First-principles data

Within HSE, kesterite Ag2ZnSiSe4 is found to have a unit-cell volume (Z = 2) of 390.4 Å³.
BeCd3Te4 [P-43m] was studied in GGA-PBEsol, where its unit-cell volume equals 245.6 Å³ and its number of formula units Z equals 1.
tetragonal LaGa6 [P4/nbm] was studied in r²SCAN, where its unit-cell volume (Z = 2) equals 284.5 Å³.
Within GGA-PBEsol, rhombohedral Zr2SnN [R-3m] is found to have a unit-cell volume (hexagonal axes, Z = 3) of 204.3 Å³.
Within GGA-PBEsol, trigonal WMoCr [P3m1] is found to have a unit-cell volume (Z = 2) of 84.74 Å³ and a volume per atom of 14.12 Å³.
Within HISS, rhombohedral LiLuS2 [R-3m] is found to have a unit-cell volume (hexagonal axes) of 232.7 Å³ and a number of formula units Z of 3.
tetragonal AgAu5Zn2 [I4/mmm] was studied in GGA-PBEsol, where its unit-cell volume equals 259.1 Å³, its number of atoms in the cell equals 16 and its volume per atom equals 16.19 Å³.
Within r2SCAN+rVV10, RbPS2F2 [C2/c] is found to have a unit-cell volume (Z = 4) of 556.8 Å³.
Within PET-OMat-S (machine-learned potential), tetragonal MgZnO2 [P4/mmm] is found to have a unit-cell volume of 39.77 Å³ and a number of formula units Z of 1.
tetragonal Na4MgAg [I422] was studied in GGA-PBEsol, where its unit-cell volume equals 346.6 Å³ and its number of atoms in the cell equals 12.
tetragonal MgSe [I4/mcm] was studied in r²SCAN, where its unit-cell volume equals 440.8 Å³ and its number of atoms in the cell equals 16.
Within r²SCAN, monoclinic CuZnF5 [P21/c] is found to have a unit-cell volume of 322.6 Å³ and a number of atoms in the cell of 28.
Within SevenNet-0 (machine-learned potential), monoclinic Rb2AuCuSe2 [C2/m] is found to have a unit-cell volume of 418.3 Å³, a number of atoms in the cell of 12 and a volume per atom of 34.86 Å³.
Within SevenNet-0 (machine-learned potential), orthorhombic RbPS3 [Immm] is found to have a unit-cell volume (Z = 4) of 615.7 Å³.
cubic AlIn3N4 [P-43m] was studied in SevenNet-l3i5 (machine-learned potential), where its unit-cell volume equals 116.4 Å³ and its number of formula units Z equals 1.
tetragonal Ba2CuH5 [I4mm] was studied in r²SCAN, where its unit-cell volume (Z = 2) equals 248.8 Å³.
Within r2SCAN+rVV10, tetragonal CeAuSb2 [P4/nmm] is found to have a unit-cell volume (8 atoms) of 199.4 Å³.
Within r²SCAN, orthorhombic ZrCuHg [Pnma] is found to have a unit-cell volume (12 atoms) of 216.7 Å³.
Within DFT-LDA, tetragonal MgHgCd2Te4 [I-4] is found to have a unit-cell volume (16 atoms) of 531.6 Å³.
Within optB88-vdW, ZrPt [Cmcm] is found to have a unit-cell volume of 154.7 Å³ and a number of atoms in the cell of 8.
pyrochlore Lu2V2O7 was studied in r2SCAN+U+rVV10, where its unit-cell volume (88 atoms) equals 964.5 Å³ and its volume per atom equals 10.96 Å³.
Within r²SCAN, K3Na2I5 [Immm] is found to have a unit-cell volume of 805.5 Å³ and a number of formula units Z of 2.
Within PET-OMAD-S+D3(BJ) (machine-learned potential), cubic perovskite BaSnO3 is found to have a unit-cell volume of 68.87 Å³ and a number of formula units Z of 1.
Within PET-OMat-S (machine-learned potential), monoclinic ZrV2Te4 [C2/m] (remark: not the ground state) is found to have a unit-cell volume of 367.8 Å³, a number of formula units Z of 2 and a volume per atom of 26.27 Å³.
Within r²SCAN, cubic KPtCrF6 [F-43m] is found to have a unit-cell volume (36 atoms) of 553.0 Å³.
trigonal GaAl5N6 [P31m] was studied in GGA-PBEsol, where its unit-cell volume (12 atoms) equals 127.3 Å³.
Within r2SCAN+rVV10, monoclinic In3SbS4 [C2/m] is found to have a unit-cell volume of 839.4 Å³, a number of atoms in the cell of 32 and a volume per atom of 26.23 Å³.
Within SevenNet-l3i5 (machine-learned potential), orthorhombic S [Cmmm] is found to have a unit-cell volume (2 atoms) of 34.06 Å³.
monoclinic TiMoGe2Si2 [C2] was studied in GGA-PBE, where its unit-cell volume (Z = 2) equals 177.9 Å³ and its volume per atom equals 14.83 Å³.
monoclinic PtPd3Ge4 [Pm] was studied in GGA-PBEsol, where its unit-cell volume equals 127.4 Å³, its number of formula units Z equals 1 and its volume per atom equals 15.92 Å³.
CrB-type YCo was studied in r²SCAN, where its unit-cell volume equals 160.5 Å³ and its number of atoms in the cell equals 8.
Within LC-ωPBE, orthorhombic BaS2 [Immm] is found to have a unit-cell volume of 180.9 Å³, a number of formula units Z of 2 and a volume per atom of 30.15 Å³.